Calculated properties

PET-OMat-S (machine-learned potential) run on zinc blende ScN finished: unit cell volume (8 atoms) = 117.3 Å³
r²SCANh run on LaHO2 in P21/m finished: unit cell volume = 107.2 Å³, number of formula units Z = 2
PET-OMat-S (machine-learned potential) run on Pb6Se2S3 in No. 5 finished: cell volume = 645.6 Å³, number of formula units Z = 2, volume per atom = 29.35 Å³
r²SCAN run on CsRbPb2F6 in No. 26 finished: volume of the conventional unit cell = 427.0 Å³, number of formula units Z = 2, volume per atom = 21.35 Å³
GGA-PBEsol run on HfCoGe in No. 189 finished: unit cell volume (9 atoms) = 132.7 Å³
GGA-PBE run on AlSb in No. 216 finished: volume of the unit cell = 240.8 Å³, number of formula units Z = 4, volume per atom = 30.10 Å³
r²SCAN run on Rb2Na2MgCd3Bi4 in No. 42 finished: unit-cell volume = 1641 Å³, number of atoms in the cell = 48
r²SCAN run on KNa13Ra7Ba14Hg7As14S14 in No. 143 finished: conventional cell volume = 2269 Å³, number of atoms in the cell = 70
GGA-PBEsol run on RhPd2 in No. 139 finished: cell volume V (6 atoms) = 85.38 Å³
vdW-DF-cx run on NbRu2In in No. 225 finished: unit-cell volume (16 atoms) = 254.3 Å³
r²SCAN+rVV10 run on Bi2OF4 in No. 15 finished: unit cell volume (Z = 4) = 382.8 Å³
r²SCAN run on Pd5Ni4 in No. 71 finished: volume of the conventional unit cell (18 atoms) = 238.7 Å³